Compound & Symmetry & Theory & Result \\
\hline
ScMg$_{4}$Rh$_{5}$ & #123 & r²SCAN & formation energy relative to the convex hull 16 meV/atom; cohesive energy E$_{c}$ 4.42 eV/atom; electronic density of states at the Fermi level N(E$_{F}$) 0.43 per eV per atom; band value of the electronic specific heat coefficient 10.0 mJ/(mol K²); calculated density 7.22 g cm⁻³ \\
Sc3Rh2PtGa3 & P-62m & r²SCAN & formation energy relative to the convex hull 47 meV/atom; cohesive energy E$_{c}$ 5.10 eV/atom; electronic density of states at the Fermi level N(E$_{F}$) 0.64 per eV per atom; band value of the electronic specific heat coefficient 13.68 mJ/(mol K²); calculated density 8.10 g cm⁻³; E$_{form}$ (SOC) -0.967 eV/atom \\